formula; symmetry; method; result
tetragonal Ba2 Hf1 O6 Ta1; P4/mmm; MACE-MPA-0 (machine-learned potential); unit cell volume (10 atoms) 145.3 Å³
LiYTe2; P21/m; DFT (PBE); unit cell volume (Z = 2) 247.4 Å³
coesite (SiO2); C2/c; r2SCAN meta-GGA; unit cell volume (Z = 16) 550.7 Å³
orthorhombic Ba2 Cu1 P2 Pd1; Amm2; SOGGA; "unit cell volume 272.3 Å³; number of formula units Z 2"
orthorhombic La1 Mn1 Si2; Cmcm; SevenNet-l3i5 (machine-learned potential); "unit cell volume 297.1 Å³; number of formula units Z 4"
full-Heusler TiRu₂Al; -; DFT (PBEsol); "unit cell volume (Z = 4) 218.8 Å³; volume per atom 13.67 Å³"
tetragonal Nb3 O16 V1 Y4; P4̄; r2SCAN+rVV10; "unit cell volume (24 atoms) 291.1 Å³; volume per atom 12.13 Å³"
tetragonal Al1 Cu1 S2; P4̄m2; r2SCAN+rVV10; "unit cell volume 72.44 Å³; number of formula units Z 1"